DFT results

1. Cl$_{5}$Rb$_{2}$STa (I4mm): rev-vdW-DF2 unit cell volume (Z = 2) 498.1 Å³
2. GeVZr (I4/mmm): r2SCAN unit-cell volume 205.6 Å³, number of formula units Z 4